| Crystal | Symmetry | Case | Theory | Remark | Result |
|---|---|---|---|---|---|
| tetragonal Al4Cu3Co | P4/mmm, tetragonal | - | DFT (r2SCAN) | - | volume 12.5 Å³/atom |
| orthorhombic AuAg2Pd4 | Immm, orthorhombic | - | DFT (r2SCAN) | - | energy of formation -0.07 eV/atom |
| tetragonal Y4La2Ge3O2 | I4/mmm, tetragonal | - | DFT (r2SCAN) | - | nearest neighbours (Y–O) 2.31 Å; nearest neighbours (La–O) 2.65 Å; nearest neighbours (Y–Ge) 3.00 Å |
| trigonal V2WTaS8 | P3m1, trigonal | - | HSE06+D3(BJ) | - | density of states within about 0.4 eV of the Fermi level 0.114 states/eV per atom; spin polarisation near the Fermi level -23.09 %; largest spin moment on one atom 1.048 μB |
| tetragonal Rh2FeZr3 | P4/mmm, tetragonal | - | DFT (r2SCAN) | metallic, and in good metals electrons carry most of the heat | bulk over shear modulus 3.49; longitudinal sound speed 4.97 km/s; transverse sound speed 2.26 km/s; mean sound speed 2.55 km/s; Debye temperature 293 K; minimum lattice thermal conductivity 0.79 W/(m K) |
| P-3m1 ZrS2(0001) on P21/c Ag2SiS3(10-1) | - | - | r2SCAN+rVV10 with HSE06 band edges | - | valence offset (film less substrate) -0.71 eV; conduction offset (film less substrate) -1.55 eV |
| LaV0.375Y0.625O3 | Pnma, orthorhombic | statistically disordered mixed crystal | r2SCAN+U | - | volume 14.1 Å³/atom |
| orthorhombic difluorophenol | P212121, orthorhombic | - | r2SCAN+rVV10 | - | electron density of states mass 4.5 m_e; effective density of conduction states at 300 K 2.4e+20 per cm³; distance to the next conduction band 0.00 eV; hole mass 10 m_e; hole density of states mass 14 m_e; effective density of valence states at 300 K 1.4e+21 per cm³ |
| monoclinic AlInSe2 | C2/c, monoclinic | - | hybrid DFT (HSE06) | - | calculated least direct gap 0.98 eV; calculated band gap with spin-orbit coupling 0.56 eV |
| triclinic HgZnPt2Hf2 | P-1, triclinic | - | TM | - | volume 17.6 Å³/atom |
| tetragonal ZnLa2BaS5 | I4/mcm, tetragonal | La antisite on the Ba site, at the defect's most favorable μ limit | r2SCAN with HSE06 band edges | - | formation energy with Fermi level in mid gap -0.05 eV |
| L12 Rh3Th | - | - | DFT (r2SCAN) | - | plasma frequency 5.74 eV; rms Fermi velocity 5.31 ×10⁵ m/s; resistivity times mean free path 8.23 ×10⁻¹⁶ Ω m² |
| I4/mmm Bi2O2Se(103) on P-4m2 InGaAs2(112) [zincblende (110)] | - | - | r2SCAN+rVV10 | - | work of separation 0.848 J/m²; shortest distance across 1.89 Å; interface dipole -0.316 eV |
| tetragonal MoTa2 | I4/mmm, tetragonal | - | revTPSS | - | volume 16.8 Å³/atom |
| monoclinic Sc6C2AsS3 | C2/m, monoclinic | - | DFT (r2SCAN) | - | interband ε2 (3 eV) 8.8; interband ε2 (5 eV) 8.1 |
| HgCd2STe2 | C2 | - | DFT (r2SCAN) | - | lowest optical phonon at the zone centre (negative if imaginary) 27.17 cm⁻¹ |